DFT results

CaAs (space group P-62m, hexagonal) | PBEsol | conventional cell volume: 308.2 Å³ | number of atoms in the cell: 12
PbGeSi10 (space group Cm, monoclinic) | PBE | unit-cell volume: 530.0 Å³ | number of formula units Z: 2
VCrC (space group P3m1, trigonal) | r2SCAN (remark: doubtful: the cells may be in different spin or electronic states, so their differences needn't come from the stated change) | unit cell volume (Z = 1): 30.50 Å³
palladous oxide (PdO) (space group F-43m, cubic) | r2SCAN | unit cell volume: 112.8 Å³ | number of atoms in the cell: 8 | volume per atom: 14.10 Å³